DFT results

Calculations on MgHg3S4 (R3m) with GGA-PBEsol yield a cell volume (hexagonal axes) of 593.8 Å³, a number of formula units Z of 3 and a volume per atom of 24.74 Å³. With GGA-PBEsol, we obtain for La2Zn2Al4SiGe (Amm2) a cell volume of 384.0 Å³ and a number of formula units Z of 2. Calculations on PbZnSn2SeS3 (Cm) with PET-OMat-S (machine-learned potential) (remark: doubtful: it relaxed to a cell whose proportions differ from the given one's by over 8%) yield a cell volume (Z = 2) of 434.9 Å³ and a volume per atom of 27.18 Å³. Calculations on InAlN2 (P3m1) with GGA-PBE yield a cell volume of 53.58 Å³ and a number of formula units Z of 1. Calculations on BiSnO2Cl (I4mm) with r2SCAN+rVV10 yield a cell volume of 186.1 Å³ and a number of formula units Z of 2. With GGA-PBEsol, we obtain for ordered In2.5Al0.5N2As (P3m1) a cell volume of 219.1 Å³ and a number of atoms in the cell of 12. Calculations on Au3Al2GaTe6 (Cm) with revPBE yield a cell volume of 796.5 Å³ and a number of formula units Z of 2. Calculations on YNiSn (P-62m) with r2SCAN meta-GGA yield a cell volume of 178.6 Å³ and a number of atoms in the cell of 9.